Computed values

Compound  Symmetry  Functional  Remark  Result
Mg₃MnN₃  Cmcm, #63  r2SCAN  -  mean-field estimate of the ordering temperature 90 K; Curie–Weiss temperature -125 K; width of the magnon spectrum 29 meV; maximum spin wave speed c_max 13 km/s
scheelite-type NaDyW₂O₈  I4̄, #82  HSE06  4f moments left out  net magnetic moment μ 0.00 Bohr magnetons per atom